Task: estimate the DFT-PBEsol result for LiTiV2O6 (Cm) (remark: another spin order may be lower).
Answer: net moment 3.0 μB/formula unit

Task: estimate the DFT-r2SCAN result for Nb₆Bi (P4/nmm).
Answer: net moment 0.00 μB/formula unit

Q: What does DFT-r2SCAN give for PbLaCuS3 (Pnma)?
A: The net moment is 0.00 μB/formula unit.

Q: What does revTPSS give for NiRhPdGa (F4̄3m)?
A: The net moment is 0.94 μB/formula unit.

Q: What does DFT-r2SCAN give for LiPtIn₂ (Cmcm)?
A: The net moment is 0.00 μB/formula unit.

Q: What does DFT-r2SCAN give for KHfF5 (Cmcm)?
A: The net moment is 0.00 μB/formula unit.

Task: estimate the WC result for Hf2TiMnAl3 (P6mm) (remark: another spin order may be lower).
Answer: net moment 1.72 μB/formula unit

Q: What does DFT-r2SCAN give for AlTi₃N₅ (Cmcm)?
A: The net moment is 0.00 μB/formula unit.

Task: estimate the r²SCAN+U result for ZnMnGe₂O₆ (C2/c).
Answer: net moment 0.00 μB/formula unit

Task: estimate the DFT-r2SCAN result for Ta₂W₃Co₄ (P3̄m1) (remark: another spin order may be lower).
Answer: net moment 7.96 μB/formula unit

Q: What does DFT-r2SCAN give for CuIn2 (Cmce)?
A: The net moment is 0.00 μB/formula unit.

Task: estimate the DFT-r2SCAN result for Zr₃Te₄S (R3̄m).
Answer: net moment 0.00 μB/formula unit

Q: What does r²SCAN+rVV10 give for RbCuSb₂Te₄ (P2/m)?
A: The net moment is 0.00 μB/formula unit.

Q: What does r²SCAN+rVV10 give for TlCrO₂Cl₂ (Pmm2) (remark: another spin order may be lower)?
A: The net moment is 3.0 μB/formula unit.

Task: estimate the r²SCAN+U+rVV10 result for TlCaVBr₆ (C2/c).
Answer: net moment 2.00 μB/formula unit

Task: estimate the DFT-r2SCAN result for Tb2ErNi2 (C2/m) (remark: 4f moments left out).
Answer: net moment 0.26 μB/formula unit

Q: What does DFT-r2SCAN give for Sn₇As₆Te (R3̄)?
A: The net moment is 0.00 μB/formula unit.

Task: estimate the LAK result for NiBr2 (P-3m1) (remark: another spin order may be lower).
Answer: net moment 2.00 μB/formula unit

Q: What does DFT-r2SCAN give for terbium(III) oxide (Tb₂O₃) (P3̄m1) (remark: other calculations of this phase find no net moment)?
A: The net moment is 12.0 μB/formula unit.

Task: estimate the r²SCAN+U result for ZnNiMnO₄ (P4₁22).
Answer: net moment 1.00 μB/formula unit

Task: estimate the DFT-HSE06 result for Ca₃Al₃Ge₂TaO₁₄ (P321).
Answer: net moment 0.00 μB/formula unit

Q: What does DFT-PBEsol give for MnGa₄ (Im3̄m)?
A: The net moment is 0.00 μB/formula unit.

Task: estimate the r²SCAN+D4 result for mercury(II) bromide iodide (HgIBr) (I4₁md).
Answer: net moment 0.00 μB/formula unit

Task: estimate the r²SCAN+rVV10 result for half-Heusler LuPdBi (F4̄3m).
Answer: net moment 0.00 μB/formula unit